Formula; Space group; Method; Result
SrHfO3; Cmcm, #63; PBEsol; "volume of the unit cell (20 atoms) 265.6 Å³; volume per atom 13.28 Å³"
LiCa4B3N6; Im-3m, #229; LDA; "volume of the unit cell (28 atoms) 336.3 Å³; volume per atom 12.01 Å³"
cubic SrSnO3; Pm-3m; MACE-MPA-0 (machine-learned potential); volume of the unit cell (5 atoms) 69.38 Å³
Al2IrCrO8; Cmmm, #65; r2SCAN; volume of the unit cell (Z = 2) 228.5 Å³
ReN2H; Pmn21, #31; r2SCAN+rVV10; volume of the unit cell (Z = 2) 71.68 Å³
Ti3MoSi2; Fmm2, #42; r2SCAN; volume of the unit cell (Z = 4) 361.0 Å³
CdHe2SnF6; Fm-3m, #225; SevenNet-l3i5 (machine-learned potential); "volume of the unit cell 618.2 Å³; number of formula units Z 4; volume per atom 15.45 Å³"
Mn2PI; Cm, #8; LDA; "volume of the unit cell 138.3 Å³; number of atoms in the cell 8"
La2SiO4Te; Pbcm, #57; r2SCAN; "volume of the unit cell 539.8 Å³; number of formula units Z 4"
Ca3As2P; P-62m, #189; r2SCAN+rVV10; "volume of the unit cell 302.5 Å³; number of atoms in the cell 12"
Sr2Ti2O3Se3; Cmmm, #65; PET-MAD-S 1.6 (machine-learned potential); "volume of the unit cell 367.2 Å³; number of formula units Z 2"
Pt2Ni3Pb4; P3m1, #156; HSE06; "volume of the unit cell 169.4 Å³; number of formula units Z 1"
RbN3; P4/mmm; PET-MAD-S 1.6 (machine-learned potential); "volume of the unit cell 78.49 Å³; number of atoms in the cell 4"
CsRbH2Cl4; I422, #97; HSE06; "volume of the unit cell 469.6 Å³; number of atoms in the cell 16"
Na3Ni5O10; P-1, #2; r2SCAN+U; "volume of the unit cell 190.8 Å³; number of formula units Z 1; volume per atom 10.60 Å³"
Er2AuCl7; C2, #5; vdW-DF3-opt2; "volume of the unit cell 568.0 Å³; number of formula units Z 2; volume per atom 28.40 Å³"